DFT results

When orthorhombic MoCrB2 (Amm2, No. 38) is calculated with GGA-PBEsol, the volume of the unit cell (Z = 2) is 73.71 Å³ and the volume per atom is 9.214 Å³.
We ran r2SCAN+rVV10 on tetragonal CoCu8 (I4/mmm, No. 139) and found that its volume of the unit cell (18 atoms) is 204.1 Å³.
We ran r²SCAN on tetragonal LaYMn4Si4 (P4/mmm, No. 123) and found that its volume of the unit cell (Z = 1) is 176.6 Å³.
We ran RPBE on NbSiC2 (P-4m2) and found that its volume of the unit cell (4 atoms) is 51.13 Å³ and its volume per atom is 12.78 Å³.
When trigonal Li2MnP2 (P-3m1, No. 164) is calculated with r²SCAN, the volume of the unit cell (5 atoms) is 75.15 Å³.
We ran PET-OMat-S (machine-learned potential) on CoAu2CuSn4 (P3m1) and found that its volume of the unit cell is 165.8 Å³, its number of formula units Z is 1 and its volume per atom is 20.73 Å³.
When trigonal Sc2InAlN4 (P3m1, No. 156) is calculated with GGA-PBE, the volume of the unit cell is 111.0 Å³, the number of atoms in the cell is 8 and the volume per atom is 13.87 Å³.
When orthorhombic NbW (Cmm2, No. 35) is calculated with GGA-PBEsol, the volume of the unit cell is 197.5 Å³, the number of atoms in the cell is 12 and the volume per atom is 16.46 Å³.
We ran GGA-PBEsol on BaAuGa2 (Cmcm) and found that its volume of the unit cell (16 atoms) is 382.1 Å³.
We ran r2SCAN+rVV10 on TiP-type ZrAs and found that its volume of the unit cell is 162.5 Å³ and its number of formula units Z is 4.
We ran GGA-PBEsol on triclinic PdRh3Ni4As2P2 (P1, No. 1) and found that its volume of the unit cell is 299.3 Å³, its number of atoms in the cell is 24 and its volume per atom is 12.47 Å³.
When rhombohedral Ca4N2F (R-3m, No. 166) is calculated with r²SCAN, the volume of the unit cell (hexagonal axes, 21 atoms) is 396.5 Å³.
When monoclinic double perovskite Sr2CoWO6 is calculated with r2SCAN+U, the volume of the unit cell (Z = 2) is 250.0 Å³ and the volume per atom is 12.50 Å³.
When cubic Ba2SrSeO6 (Fm-3m, No. 225) is calculated with LDA, the volume of the unit cell (Z = 4) is 565.6 Å³ and the volume per atom is 14.14 Å³.
When Zr2Ni3Ge2Si2 (Cmce) is calculated with GGA-PBE, the volume of the unit cell is 518.4 Å³ and the number of atoms in the cell is 36.
We ran BKS (force field) on orthorhombic tridymite (SiO2) (C2221, No. 20) and found that its volume of the unit cell is 355.1 Å³ and its number of formula units Z is 8.
When cubic Fe7Ni (Im-3m, No. 229) is calculated with EAM (force field), the volume of the unit cell (16 atoms) is 187.3 Å³.
We ran GGA-PBEsol on orthorhombic CdCl2 (Pnnm, No. 58) and found that its volume of the unit cell (6 atoms) is 146.5 Å³ and its volume per atom is 24.41 Å³.
When hexagonal CoGeN2 (P63/mmc, No. 194) is calculated with N12, the volume of the unit cell (8 atoms) is 79.47 Å³.
When tetragonal Tl2NiCoCl6 (P4/mmm, No. 123) is calculated with r2SCAN+U+rVV10, the volume of the unit cell is 225.9 Å³ and the number of formula units Z is 1.
We ran r2SCAN+rVV10 on monoclinic IrAsS4 (C2/m, No. 12) and found that its volume of the unit cell (12 atoms) is 230.8 Å³ and its volume per atom is 19.23 Å³.
We ran r²SCAN on tetragonal Ni3Cu (P4/mmm, No. 123) and found that its volume of the unit cell is 42.86 Å³ and its number of atoms in the cell is 4.
When monoclinic Ga2AlP3 (Cm, No. 8) is calculated with GGA-PBEsol, the volume of the unit cell (Z = 4) is 485.4 Å³.
When tetragonal Sc8AsP3Sb4 (I4/mmm, No. 139) is calculated with GGA-PBEsol, the volume of the unit cell (32 atoms) is 690.7 Å³.
When BN (F-43m) is calculated with GGA-PBE, the volume of the unit cell is 47.61 Å³, the number of atoms in the cell is 8 and the volume per atom is 5.951 Å³.
We ran GFN1-xTB (tight binding) on orthorhombic TaSi4C5 (Imm2, No. 44) and found that its volume of the unit cell is 235.7 Å³ and its number of atoms in the cell is 20.
We ran GGA-PBEsol on monoclinic PdCo2Pt (C2/m, No. 12) and found that its volume of the unit cell (8 atoms) is 103.1 Å³ and its volume per atom is 12.89 Å³.
When cubic AsS3 (P4132, No. 213) is calculated with r2SCAN+rVV10, the volume of the unit cell (32 atoms) is 1216 Å³.
We ran HSE06 on PdPbF6 (R-3m) and found that its volume of the unit cell (hexagonal axes, Z = 3) is 328.3 Å³ and its volume per atom is 13.68 Å³.
When monoclinic Ag2InGaGeO6 (C2, No. 5) is calculated with MACE-MPA-0 (machine-learned potential), the volume of the unit cell (Z = 2) is 316.4 Å³.
When BaAlGaSe4 (Ama2) is calculated with PET-MAD-S 1.6 (machine-learned potential), the volume of the unit cell (Z = 4) is 819.6 Å³ and the volume per atom is 29.27 Å³.
When hexagonal LaGa2 (P6/mmm, No. 191) is calculated with HSE06, the volume of the unit cell is 71.94 Å³ and the number of atoms in the cell is 3.